Calculated properties

According to r²SCAN, ScIn3S6 (R3, rhombohedral) has a density of 4.38 g/cm³, an energy above competing phases of 38 meV/atom and a cohesive energy of 3.98 eV/atom.